DFT results

When Ti4InGaC2 (P-6m2) is calculated with r²SCAN, the C11 is 317 GPa, the C12 is 71.3 GPa, the C13 is 62.1 GPa, the C33 is 276 GPa and the C44 is 102 GPa.